Simulation summary

Within r2SCAN, tetragonal TlInSe2 (space group I4/mcm) is found to have a cell volume V (Z = 4) of 461.8 Å³.

Within r2SCAN, scandium zinc cadmium silicide (Sc<sub>6</sub>Zn<sub>4</sub>CdSi) (space group Cmmm, orthorhombic) is found to have a unit cell volume of 451.7 Å³ and a number of formula units Z of 2.

the Co-Fe compound CoFe (space group P-6m2, hexagonal) was studied in PET-OMat-S (machine-learned potential), where its unit cell volume equals 19.99 Å³, its number of formula units Z equals 1 and its volume per atom equals 9.993 Å³.

Pt<sub>2</sub>SSe<sub>2</sub>Te (space group P3m1, trigonal) was studied in optB86b-vdW, where its volume of the unit cell equals 132.8 Å³ and its number of formula units Z equals 1.

Within PET-OMat-S (machine-learned potential), Pb<sub>4</sub>S<sub>4</sub>SeSr (space group Imm2, orthorhombic) is found to have a volume of the unit cell of 558.2 Å³ and a number of formula units Z of 2.

Within r2SCAN, LaBi2O4Cl (space group P4/mmm) is found to have a unit-cell volume (8 atoms) of 143.1 Å³ and a volume per atom of 17.89 Å³.

Within r2SCAN, the Ba-Ca-Zn compound BaCa<sub>3</sub>Zn<sub>3</sub> (space group R-3m, rhombohedral) is found to have a volume of the conventional unit cell (hexagonal axes, 42 atoms) of 1305 Å³.

Within r2SCANh, Ba8Sr8Ti15GeO48 (space group Imm2) is found to have a cell volume V (Z = 2) of 1963 Å³ and a volume per atom of 12.27 Å³.